- C₁₇H₁₃NO₃ (#2): r²SCAN+rVV10 2p orbital population per C atom (occupied states) 2.7, occupied C 2p band center relative to the valence band maximum -5.03 eV, 1s orbital population per H atom (occupied states) 0.7, occupied H 1s band center relative to the valence band maximum -5.64 eV, 2p orbital population per O atom (occupied states) 4.5, occupied O 2p band center relative to the valence band maximum -3.88 eV
- AgHg2RhF8 (P2/m): r²SCAN+rVV10 2p orbital population per F atom (occupied states) 5.6, occupied F 2p band center relative to the valence band maximum -4.57 eV
- SrZn₂Sb₂ (#38): r²SCAN+rVV10 3d orbital population per Zn atom (occupied states) 10, mean energy of the filled zinc 3d states measured from the Fermi level -7.54 eV, 5s orbital population per Sb atom (occupied states) 1.8, mean energy of the filled antimony 5s states measured from the Fermi level -9.31 eV, 5p orbital population per Sb atom (occupied states) 4.7, mean energy of the filled antimony 5p states measured from the Fermi level -2.48 eV
- SrAu₃Al₃ (#11): DFT (r2SCAN) 5d orbital population per Au atom (occupied states) 9.6, mean energy of the filled gold 5d states measured from the Fermi level -5.34 eV, 3p orbital population per Al atom (occupied states) 2.4, mean energy of the filled aluminum 3p states measured from the Fermi level -3.66 eV
- C₁₄H₁₂B₂O₄ (#14): r²SCAN+rVV10 2p orbital population per O atom (occupied states) 4.9, occupied O 2p band center relative to the valence band maximum -5.05 eV
- ScRhCuIn (F-43m): DFT (r2SCAN) 5s orbital population per In atom (occupied states) 1.2, mean energy of the filled indium 5s states measured from the Fermi level -6.50 eV, 5p orbital population per In atom (occupied states) 2.6, mean energy of the filled indium 5p states measured from the Fermi level -3.07 eV
- Cs₃Sc₃ZrTe₈ (#166): r²SCAN+rVV10 5p orbital population per Te atom (occupied states) 4.8, occupied Te 5p band center relative to the valence band maximum -2.22 eV
- ZrCoNiAl (#216): DFT (r2SCAN) 4d orbital population per Zr atom (occupied states) 3.3, mean energy of the filled zirconium 4d states measured from the Fermi level -2.75 eV, 3d orbital population per Co atom (occupied states) 7.8, mean energy of the filled cobalt 3d states measured from the Fermi level -2.29 eV, 3d orbital population per Ni atom (occupied states) 8.8, mean energy of the filled nickel 3d states measured from the Fermi level -2.59 eV
- BaYTl₂ (#123): DFT (r2SCAN) 5p orbital population per Ba atom (occupied states) 5.9, mean energy of the filled barium 5p states measured from the Fermi level -14.46 eV, 4d orbital population per Y atom (occupied states) 1.9, mean energy of the filled yttrium 4d states measured from the Fermi level -2.14 eV, 6s orbital population per Tl atom (occupied states) 1.5, mean energy of the filled thallium 6s states measured from the Fermi level -6.65 eV
- Cs₂Cu₃ZrF₁₂ (#166): r²SCAN+U 2p orbital population per F atom (occupied states) 5.7, occupied F 2p band center relative to the valence band maximum -2.84 eV
- C₇H₄Cl₂N₄ (#14): r²SCAN+rVV10 3p orbital population per Cl atom (occupied states) 5.0, occupied Cl 3p band center relative to the valence band maximum -2.84 eV
- LaPtSn3 (P21/m): DFT (r2SCAN) 5s orbital population per Sn atom (occupied states) 1.5, mean energy of the filled tin 5s states measured from the Fermi level -7.46 eV, 5p orbital population per Sn atom (occupied states) 2.6, mean energy of the filled tin 5p states measured from the Fermi level -3.16 eV